Formula  Space group  Functional  Remark  Result
Cu2HgSiS4  Pmn21  HSE06  -  net magnetic moment 0.00 μB per formula unit
Pd4Pt2CoAl2  Cm, no. 8  SOGGA  another spin order may be lower  net moment 2.30 μB/formula unit
SmIr2Ge2  I4/mmm  TM  doubtful: the cell isn't fully relaxed; another spin order may be lower  total magnetic moment 5.67 μB per formula unit
LaTi7O12  Im-3, no. 204  r2SCAN  another spin order may be lower  magnetic moment 6.99 μB/formula unit
CuBe3BS5  C222_1, no. 20  r2SCAN  -  total spin moment per formula unit 0.00 μB
ilmenite-type LiNbO3  R-3  r2SCAN  -  net moment per formula unit 0.00 μB
Cu2CoSiO5  C2/m, no. 12  MS-PBEl  other calculations of this phase find no net moment  net magnetic moment 2.99 μB per formula unit
CuZr2MoN4  P321, no. 150  r2SCAN  -  net magnetic moment 0.00 μB per formula unit
FeCo2Ni4  R-3m, no. 166  PW91  another spin order may be lower  total magnetic moment 8.20 μB/formula unit
V2CrIr9  P4/mmm  r2SCAN  -  magnetic moment per formula unit 1.77 μB
TiWTc2  Fm-3m, no. 225  MS2  -  net magnetic moment 0.00 μB per formula unit
RbBaCl3  R-3, no. 148  r2SCAN  -  net magnetic moment 0.00 μB/formula unit